DFT results

Crystal & Space group & Theory & Result \\
\hline
SnPtS$_4$ & P$\bar{3}$m1, No. 164 & PBE+D3(BJ) & unit cell volume 120.5 Å³; number of atoms in the cell 6 \\
BaSr$_2$Ca$_9$ & P4/mmm, No. 123 & r²SCAN & unit cell volume 565.4 Å³; number of formula units Z 1; volume per atom 47.12 Å³ \\
SbAsP$_6$ & R3, No. 146 & GGA-PBEsol & unit cell volume (hexagonal axes, 24 atoms) 495.2 Å³ \\
NiPtAl$_3$ & P$\bar{3}$m1, No. 164 & r²SCAN & unit cell volume 147.8 Å³; number of formula units Z 2 \\
SrPb$_2$Cl$_6$ & P$\bar{6}$2m, No. 189 & r2SCAN+rVV10 & unit cell volume 224.9 Å³; number of atoms in the cell 9; volume per atom 24.99 Å³ \\
Fe5Co & Cmmm & r²SCAN & unit cell volume (Z = 2) 138.6 Å³ \\
TaRh$_2$B$_4$ & Immm, No. 71 & LDA & unit cell volume 129.1 Å³; number of formula units Z 2 \\
B5 C1 Ni2 Tb1 & No. 38 & GGA-PBEsol & unit cell volume 157.9 Å³; number of atoms in the cell 18 \\
Hf$_2$GaC & R3m, No. 160 & r2SCAN+SOC & unit cell volume (hexagonal axes, 12 atoms) 194.6 Å³ \\
Pb & Im-3m & GGA-PBEsol & unit cell volume (2 atoms) 59.56 Å³ \\
NbNiP2 & Pnma & r²SCAN & unit cell volume 219.4 Å³; number of atoms in the cell 16 \\
tantalum(III) chloride (TaCl$_3$) & C2/m, No. 12 & rev-vdW-DF2 & unit cell volume 368.5 Å³; number of atoms in the cell 16 \\
Cu3Be4Al5O16 & P-1 & r2SCAN+U & unit cell volume 234.6 Å³; number of formula units Z 1 \\
CaAuBi & F$\bar{4}$3m, No. 216 & r²SCAN & unit cell volume 329.4 Å³; number of formula units Z 4; volume per atom 27.45 Å³ \\
Ba$_4$Sr$_4$Cu$_3$AgSb$_4$ & P$\bar{4}$3m, No. 215 & r²SCAN & unit cell volume 527.8 Å³; number of atoms in the cell 16; volume per atom 32.99 Å³ \\
SbB3N4 & Pmm2 & PBE+D3(BJ) & unit cell volume (8 atoms) 105.0 Å³ \\
CeAl$_4$ & I4/mmm, No. 139 & PET-OMat-S (machine-learned potential) & unit cell volume (Z = 2) 205.0 Å³ \\
Ti$_3$NiIr$_2$In$_2$Al & Amm2, No. 38 & r²SCAN & unit cell volume 286.2 Å³; number of formula units Z 2 \\
CsLiHfBr$_4$Cl$_2$ & C2, No. 5 & GGA-PBEsol & unit cell volume (18 atoms) 622.7 Å³ \\
AuAlSe$_2$ & Ibam, No. 72 & r2SCAN+D4 & unit cell volume 389.8 Å³; number of formula units Z 4 \\
TaNb$_3$Zn$_4$ & I4mm, No. 107 & HSE03 & unit cell volume (16 atoms) 271.8 Å³ \\
Li & Fm-3m & revPBE & unit cell volume 84.46 Å³; number of atoms in the cell 4 \\
cubic gallium mononitride & - & PET-OMAD-S (machine-learned potential) & unit cell volume (Z = 4) 91.07 Å³; volume per atom 11.38 Å³ \\
Sr$_5$Ga$_6$O$_{14}$ & P2$_1$/c, No. 14 & HSE & unit cell volume 731.5 Å³; number of formula units Z 2 \\
MnP-type rhodium monogermanide & - & revTPSS & unit cell volume (Z = 4) 117.7 Å³ \\
BaCrO4 & Pnma & r²SCAN & unit cell volume 369.6 Å³; number of formula units Z 4 \\
YNiAuZn3 & R3m & r²SCAN & unit cell volume (hexagonal axes) 278.6 Å³; number of atoms in the cell 18 \\
kawazulite (Bi$_2$Te$_2$Se) & - & GFN1-xTB (tight binding) & unit cell volume (hexagonal axes) 427.4 Å³; number of atoms in the cell 15; volume per atom 28.49 Å³ \\
BaCu$_2$As$_2$ & P4/nmm, No. 129 & r2SCAN+SOC & unit cell volume (10 atoms) 199.0 Å³ \\
NaNi$_2$In$_9$ & P6/mmm, No. 191 & r2SCAN+rVV10 & unit cell volume (12 atoms) 276.1 Å³; volume per atom 23.01 Å³ \\
LiZn$_2$CoMn$_2$O$_8$ & Cmc2$_1$, No. 36 & r2SCAN+U & unit cell volume 541.0 Å³; number of atoms in the cell 56 \\
ZnCd$_2$HgS$_4$ & I$\bar{4}$2m, No. 121 & PET-OMat-S (machine-learned potential) & unit cell volume 395.1 Å³; number of formula units Z 2; volume per atom 24.70 Å³ \\